Computed values

## CdPdF₆ (R3̄, rhombohedral), silver incorporated on the cadmium sublattice, in the growth limit that most favours this defect
r2SCAN with HSE06 band edges results
formation energy with Fermi level in mid gap: 0.03 eV